formula & symmetry & functional & result \\
\hline
orthorhombic Mo2Ir5Pd & Amm2 & r²SCAN & molybdenum 4d density of states at the Fermi energy per eV per molybdenum atom 0.74; iridium 5d density of states at the Fermi energy per eV per iridium atom 0.59; palladium 4d density of states at the Fermi energy per eV per palladium atom 0.50 \\
NbCrRuZn & F-43m & r²SCAN & niobium 4d density of states at the Fermi energy per eV per niobium atom 0.067; chromium 3d density of states at the Fermi energy per eV per chromium atom 0.077; ruthenium 4d density of states at the Fermi energy per eV per ruthenium atom 0.026; zinc 3d density of states at the Fermi energy per eV per zinc atom 0.002 \\